First-principles data

| Formula | Symmetry | Functional | Result |
|---|---|---|---|
| YPd3Ag2 | Cmmm, #65 | r²SCAN | occupation n_4d per Y atom 2.0; Y 4d-band center vs. E_F (occupied states) -3.03 eV; occupation n_4d per Pd atom 9.4; Pd 4d-band center vs. E_F (occupied states) -2.69 eV; occupation n_4d per Ag atom 9.8; Ag 4d-band center vs. E_F (occupied states) -4.77 eV |
| C4H6CdN8S2 | P21/c | r2SCAN+rVV10 | occupation n_1s per H atom 0.6; band center ε_1s − E_VBM of occupied H states -5.99 eV; occupation n_3p per S atom 4.5; band center ε_3p − E_VBM of occupied S states -2.28 eV |
| Au2In2Ga | P21/m | r²SCAN | occupation n_4s per Ga atom 1.4; Ga 4s-band center vs. E_F (occupied states) -5.67 eV; occupation n_4p per Ga atom 1.9; Ga 4p-band center vs. E_F (occupied states) -3.39 eV |
| Sr2SiS4 | Pnma | r2SCAN+rVV10 | occupation n_3p per Si atom 2.2; occupation n_3p per S atom 5.1; band center ε_3p − E_VBM of occupied S states -1.53 eV |
| YHf2Zr3N6 | C2/m | r²SCAN | occupation n_2p per N atom 4.1; N 2p-band center vs. E_F (occupied states) -5.22 eV |
| LaAg3F6 | P21/c, #14 | r²SCAN | occupation n_4d per Ag atom 9.9; band center ε_4d − E_VBM of occupied Ag states -1.26 eV; occupation n_5d per La atom 0.9; band center ε_5d − E_VBM of occupied La states -3.95 eV; occupation n_4f per La atom 0.2; band center ε_4f − E_VBM of occupied La states -3.06 eV |
| Fr2NaGaCl6 | Fm-3m, #225 | r2SCAN+rVV10 | occupation n_4s per Ga atom 0.9; band center ε_4s − E_VBM of occupied Ga states -6.97 eV; occupation n_4p per Ga atom 1.5; occupation n_3p per Cl atom 5.6; band center ε_3p − E_VBM of occupied Cl states -1.15 eV |
| HfNiRhAl | F-43m | r²SCAN | occupation n_5d per Hf atom 3.0; Hf 5d-band center vs. E_F (occupied states) -3.21 eV; occupation n_3d per Ni atom 8.8; Ni 3d-band center vs. E_F (occupied states) -2.38 eV; occupation n_4d per Rh atom 8.3; Rh 4d-band center vs. E_F (occupied states) -3.30 eV |
| LaYPdCu | Amm2 | r²SCAN | occupation n_5d per La atom 2.3; La 5d-band center vs. E_F (occupied states) -2.06 eV; occupation n_4f per La atom 0.2; La 4f-band center vs. E_F (occupied states) -1.93 eV; occupation n_4d per Y atom 1.9; Y 4d-band center vs. E_F (occupied states) -1.86 eV |
| Rb3TlMn2Br9 | P-3m1, #164 | r2SCAN+U+rVV10 | occupation n_4p per Rb atom 6.0; Rb 4p-band center vs. E_F (occupied states) -10.35 eV; occupation n_6s per Tl atom 1.6; Tl 6s-band center vs. E_F (occupied states) -4.49 eV; occupation n_6p per Tl atom 1.2; occupation n_3d per Mn atom 5.2 |
| V2Fe3Pt4 | C2/m | r²SCAN | occupation n_3d per V atom 3.9; V 3d-band center vs. E_F (occupied states) -2.05 eV; occupation n_3d per Fe atom 6.6; Fe 3d-band center vs. E_F (occupied states) -3.30 eV; occupation n_5d per Pt atom 9.0; Pt 5d-band center vs. E_F (occupied states) -4.03 eV |
| Pb2VOF6 | C2/c, #15 | r2SCAN+U | occupation n_2p per O atom 4.6; band center ε_2p − E_VBM of occupied O states -3.45 eV; occupation n_2p per F atom 5.6; band center ε_2p − E_VBM of occupied F states -4.35 eV |
| Li2PbPaBr8 | P-1, #2 | r2SCAN+rVV10 | occupation n_6s per Pb atom 2.0; band center ε_6s − E_VBM of occupied Pb states -7.98 eV; occupation n_6p per Pb atom 1.3; occupation n_6d per Pa atom 2.2; occupation n_5f per Pa atom 1.8; band center ε_5f − E_VBM of occupied Pa states -1.24 eV |
| C18H20N2NiO4 | P-1, #2 | r2SCAN+rVV10 | occupation n_2p per C atom 2.7; band center ε_2p − E_VBM of occupied C states -5.57 eV; occupation n_2p per O atom 4.5; band center ε_2p − E_VBM of occupied O states -5.46 eV |
| Ba4Te3Se | Pmmm | r2SCAN+rVV10 | occupation n_5p per Ba atom 6.0; band center ε_5p − E_VBM of occupied Ba states -12.48 eV; occupation n_5s per Te atom 1.9; band center ε_5s − E_VBM of occupied Te states -9.27 eV; occupation n_5p per Te atom 5.4; band center ε_5p − E_VBM of occupied Te states -0.97 eV |
| MgCoSn2V3(PO4)6 | P1, #1 | r2SCAN+U | occupation n_3d per Co atom 7.2; band center ε_3d − E_VBM of occupied Co states -3.60 eV; occupation n_5s per Sn atom 1.8; band center ε_5s − E_VBM of occupied Sn states -4.48 eV; occupation n_5p per Sn atom 0.9; band center ε_5p − E_VBM of occupied Sn states -4.48 eV |
| Ta2CuGa3 | P63/mmc | r²SCAN | occupation n_5d per Ta atom 4.1; Ta 5d-band center vs. E_F (occupied states) -2.34 eV; occupation n_3d per Cu atom 9.7; Cu 3d-band center vs. E_F (occupied states) -4.07 eV; occupation n_4s per Ga atom 0.9; Ga 4s-band center vs. E_F (occupied states) -8.22 eV |
| NaP15 | P-1, #2 | r2SCAN+rVV10 | occupation n_3p per P atom 3.4; band center ε_3p − E_VBM of occupied P states -3.80 eV |
| C8H9N3O | P-1 | r2SCAN+rVV10 | occupation n_2p per N atom 3.2; band center ε_2p − E_VBM of occupied N states -5.18 eV |
| C18H12ClN2O2Rh | P-1, #2 | r2SCAN+rVV10 | occupation n_2p per N atom 2.8; band center ε_2p − E_VBM of occupied N states -6.72 eV; occupation n_1s per H atom 0.7; band center ε_1s − E_VBM of occupied H states -6.38 eV; occupation n_4d per Rh atom 8.0; band center ε_4d − E_VBM of occupied Rh states -2.63 eV |
| C16H10O4 | P21/c, #14 | r2SCAN+rVV10 | occupation n_2p per C atom 2.6; band center ε_2p − E_VBM of occupied C states -5.89 eV; occupation n_1s per H atom 0.7; band center ε_1s − E_VBM of occupied H states -7.63 eV; occupation n_2p per O atom 4.0; band center ε_2p − E_VBM of occupied O states -6.61 eV |
| RbSnClF2 | Cm, #8 | r2SCAN+rVV10 | occupation n_4p per Rb atom 6.0; band center ε_4p − E_VBM of occupied Rb states -9.36 eV; occupation n_5s per Sn atom 1.7; band center ε_5s − E_VBM of occupied Sn states -3.56 eV; occupation n_5p per Sn atom 1.0; band center ε_5p − E_VBM of occupied Sn states -2.93 eV |
| CuInSiS4 | I-4, #82 | r²SCAN | occupation n_3p per S atom 4.7; band center ε_3p − E_VBM of occupied S states -3.34 eV |
| HfPSe | Immm, #71 | r²SCAN | occupation n_5d per Hf atom 2.9; occupation n_3p per P atom 3.6; P 3p-band center vs. E_F (occupied states) -3.10 eV; occupation n_4p per Se atom 4.4; Se 4p-band center vs. E_F (occupied states) -3.15 eV |
| LaBiO3 | P21/m, #11 | r²SCAN | occupation n_6p per Bi atom 1.5; band center ε_6p − E_VBM of occupied Bi states -3.26 eV; occupation n_2p per O atom 4.9; band center ε_2p − E_VBM of occupied O states -2.11 eV |
| Ta4CuB | P4/mcc | r²SCAN | occupation n_5d per Ta atom 4.0; Ta 5d-band center vs. E_F (occupied states) -2.29 eV; occupation n_3d per Cu atom 9.6; Cu 3d-band center vs. E_F (occupied states) -3.74 eV; occupation n_2p per B atom 2.6; B 2p-band center vs. E_F (occupied states) -3.54 eV |
| Ag3GaS3 | P21/c, #14 | r²SCAN | occupation n_4d per Ag atom 9.8; band center ε_4d − E_VBM of occupied Ag states -3.57 eV; occupation n_4s per Ga atom 1.0; band center ε_4s − E_VBM of occupied Ga states -8.10 eV; occupation n_4p per Ga atom 1.7; occupation n_3p per S atom 4.8 |
| ScNbRu2 | P4/mmm | r²SCAN | occupation n_3d per Sc atom 1.8; Sc 3d-band center vs. E_F (occupied states) -2.50 eV; occupation n_4d per Nb atom 4.0; Nb 4d-band center vs. E_F (occupied states) -3.43 eV; occupation n_4d per Ru atom 7.4; Ru 4d-band center vs. E_F (occupied states) -2.90 eV |
| TaI2Cl2 | Immm, #71 | r2SCAN+rVV10 | occupation n_5d per Ta atom 3.7; occupation n_5p per I atom 5.1; band center ε_5p − E_VBM of occupied I states -2.42 eV; occupation n_3p per Cl atom 5.3; band center ε_3p − E_VBM of occupied Cl states -3.27 eV |
| Yb7Co4InGe12 | P4/m, #83 | r²SCAN | occupation n_5d per Yb atom 2.0; Yb 5d-band center vs. E_F (occupied states) -3.97 eV; occupation n_4f per Yb atom 13.7; Yb 4f-band center vs. E_F (occupied states) -0.37 eV; occupation n_3d per Co atom 8.0; Co 3d-band center vs. E_F (occupied states) -1.76 eV |
| GeP2S6 | R3, #146 | r2SCAN+rVV10 | occupation n_4s per Ge atom 1.3; band center ε_4s − E_VBM of occupied Ge states -9.20 eV; occupation n_4p per Ge atom 2.2; occupation n_3p per P atom 2.9; occupation n_3p per S atom 4.4; band center ε_3p − E_VBM of occupied S states -2.52 eV |
| La6SnS4 | Cmcm, #63 | r2SCAN+rVV10 | occupation n_5p per Sn atom 3.0; Sn 5p-band center vs. E_F (occupied states) -1.71 eV; occupation n_3p per S atom 4.4; S 3p-band center vs. E_F (occupied states) -4.65 eV |